| compound | symmetry | method | remark | result |
|---|---|---|---|---|
| Ag₅CuHf₆ | Cmm2, no. 35 | PET-MAD-S 1.6 (machine-learned potential) | - | unit-cell volume (24 atoms) 453.5 Å³ |
| KOTeV | Pmm2, no. 25 | SevenNet-0 (machine-learned potential) | doubtful: it relaxed to a cell whose proportions differ from the given one's by over 8% | unit-cell volume (4 atoms) 111.7 Å³ |
| Au6InBi5 | R32 | DFT (r2SCAN) | - | unit-cell volume (hexagonal axes) 906.1 Å³; number of atoms in the cell 36; volume per atom 25.17 Å³ |
| hexagonal zinc(II) selenide | - | RPBE | - | unit-cell volume 97.64 Å³; number of atoms in the cell 4 |